Simulation summary

At the GGA-PBEsol level, full-Heusler ScNi2In shows a bulk modulus of 136 GPa.